With r2SCAN+rVV10, we obtain for monoclinic Ta2Cu3K3S8 (C2/c) an energy above hull of 0.0 meV/atom, a cohesive energy of 4.65 eV/atom, a density of 3.93 g/cm³ and a formation energy with spin-orbit coupling of -1.116 eV/atom.